Simulation summary

AlGaAs (Al content 18.75%)–InAlAs (In content 56.25%) heterointerface on a (001) In0.25Ga0.75As substrate by HSE06 with spin–orbit coupling => conduction band offset (In0.5625Al0.4375As relative to Al0.1875Ga0.8125As) -0.035 eV, valence band offset (Al0.1875Ga0.8125As relative to In0.5625Al0.4375As) 0.100 eV, calculated energy gap of Al0.1875Ga0.8125As 1.272 eV, calculated energy gap of In0.5625Al0.4375As 1.337 eV
Sr2Sn(Se4)(OH)6·6H2O (space group P-1) by r2SCAN with spin–orbit coupling => VB spin splitting 0.00 meV, linear spin-splitting coefficient for holes 0.00 eV Å, spin splitting ΔCB 0.00 meV, k-linear conduction-band spin-splitting coefficient 0.00 eV Å
Ca2MgZn9 (space group R-3m) by r2SCAN => cell volume per atom 17.7 A^3/atom
Al2CS (space group R-3m) by optB88-vdW => cell volume per atom 12.3 A^3/atom
BiIr4S8 (space group C2/m) by r2SCAN => Vzz at the Bi nucleus -90.8 ×10²¹ V/m², (Vxx − Vyy)/Vzz at the Bi site 0.18, abs(CQ) for Bi 927 MHz, highest nuclear quadrupole resonance frequency of bismuth 154 MHz
RaPb2S3 (space group Immm) by r2SCAN+rVV10 => hole effective mass along [010] 0.34 m_0, hole effective mass along the c axis 0.40 m_0, a-axis hole mass mh,a 0.79 m_0
NaYO2 (space group R-3m) by SCAN0 => calculated lowest direct band-gap energy E_dir 7.223 eV
InSc3STe5 (space group Cm) by optB88-vdW (remark: doubtful: the gap is so narrow that the bands may be crossed or inverted) => calculated lowest direct band-gap energy E_dir 0.638 eV
CaAgScTe3 (space group P21/m) by r2SCAN+rVV10 => cell volume per atom 27.7 A^3/atom
Sm2Pd2Cd (space group P4/mbm) by r2SCAN => reflectance at 450 nm 45 %, reflectance at 550 nm 48 %, reflectance at 633 nm 51 %, reflectance at 650 nm 53 %
TaS4 (space group C2/c), at 600 K by r2SCAN+rVV10 => phonon thermal conductivity (κph) 3.4 W m⁻¹ K⁻¹, lattice thermal conductivity without isotope scattering 3.4 W m⁻¹ K⁻¹, phonon thermal conductivity κph in grains of size 100 nm 2.4 W m⁻¹ K⁻¹, lattice thermal diffusivity 1.9 mm²/s, volumetric heat capacity at constant volume 1.79 MJ/(m³ K), heat-capacity-weighted anharmonic linewidth-to-frequency ratio in percent 2.4
RbRa2Fe2F9 (space group P1) by r2SCAN+U => Fe–F nearest-neighbor distance 1.96 Å, Ra–F nearest-neighbor distance 2.72 Å, Rb–F nearest-neighbor distance 2.85 Å
NaAuSn (space group Pnma) by r2SCAN => Au–Sn nearest-neighbor distance 2.73 Å, Na–Au nearest-neighbor distance 3.17 Å
HfZrVN3 (space group Imm2), (010)-oriented surface, 8.9 Å film by HSE06 => work function Φ 1.98 eV
NbAu2 (space group P6/mmm), at 600 K by r2SCAN (remark: These force constants put the top of the spectrum at 198 cm⁻¹, where frozen waves give 189, so the fit is doubtful) => median phonon group velocity (heat-carrying modes, minimum-κ direction) 1.6 km s⁻¹, median phonon lifetime (heat-carrying modes, minimum-κ direction) 5.1 ps
NaLiRaSnSe4 (space group I-4) by HSE06 => cell volume per atom 29.4 A^3/atom